First-principles data

r²SCAN gives Zr2AuGa in P4/mmm, no. 123 a CIELAB lightness of 74, a colour parameter a* of 7, a CIELAB b* (+ yellow, − blue) of 3 and a chroma C* of 8.
r²SCAN gives MoMnPt4Al2 in P4mm a DOS within ~0.4 eV of E_F of 0.567 states/eV per atom and a maximum local spin moment of 3.924 μ_B.
r²SCAN+rVV10 predicts that ZnCrO4(011) in Cmcm, no. 63 has a surface ionization potential (semilocal DFT) of 8.11 eV and a surface χ (semilocal DFT) of 5.92 eV.
r²SCAN gives VPt12In3 in P4/mmm a magnetisation μ_0M of 0.039 T and an electron spin polarisation at ε_F of 9 %.